Calculated properties

[r²SCAN] hexagonal close-packed ruthenium (Ru): isochoric heat capacity (50 K) = 3.4 J/(mol K), isochoric heat capacity (100 K) = 13.3 J/(mol K), isochoric heat capacity (200 K) = 21.0 J/(mol K), isochoric heat capacity (298 K) = 23.1 J/(mol K), isochoric heat capacity (600 K) = 24.5 J/(mol K), isochoric heat capacity (1000 K) = 24.8 J/(mol K); vs measured: heat capacity = 24.1 J/(mol K) (hcp, at 0 or 20 C, source inconsistent)
[r2SCAN+U] silver cobalt oxide (AgCoO2) (P63/mmc, #194): vibrational entropy (50 K) = 4.8 J/(mol K), vibrational entropy (100 K) = 18.0 J/(mol K), vibrational entropy (200 K) = 46.0 J/(mol K), vibrational entropy (298 K) = 71.6 J/(mol K), vibrational entropy (600 K) = 130.0 J/(mol K), vibrational entropy (1000 K) = 178.4 J/(mol K)
[r²SCAN] intermetallic Ba3Sr3Ca (C2/m, #12): energy above hull = 77 meV/atom, cohesive energy = 1.90 eV/atom, states at Fermi level = 1.10 per eV per atom, unenhanced Sommerfeld coefficient = 18.20 mJ/(mol K²), density = 2.75 g/cm³
[r²SCAN] Zr2SbS (R3m, #160): energy above hull = 114 meV/atom, cohesive energy = 5.44 eV/atom, states at Fermi level = 0.59 per eV per atom, unenhanced Sommerfeld coefficient = 5.56 mJ/(mol K²), density = 6.68 g/cm³, formation energy with spin-orbit coupling = -1.224 eV/atom
[r2SCAN+rVV10] La4CuSe3 (lanthanum copper selenide) (P2/c, #13): energy above hull = 49 meV/atom, cohesive energy = 5.34 eV/atom, states at Fermi level = 0.73 per eV per atom, unenhanced Sommerfeld coefficient = 13.76 mJ/(mol K²), density = 6.32 g/cm³
[r2SCAN+U] CaV4O8 (calcium vanadium oxide) (C2/m, #12): energy above hull = 112 meV/atom, states at Fermi level = 0.22 per eV per atom, unenhanced Sommerfeld coefficient = 6.9 mJ/(mol K²), density = 3.74 g/cm³
[PBEsol+DMFT] FeNi2HgN (iron nickel mercury nitride) (P4/mmm, #123), constrained to the FeNi2ZnN lattice: electronic heat capacity coefficient γ = 44.265 mJ/(mol K²)
[PBEsol+DMFT] CuBeSe2 (copper beryllium selenide) (I-42d, #122), -0.5% uniaxial deformation along [110]: electronic heat capacity coefficient γ = 7.960 mJ/(mol K²)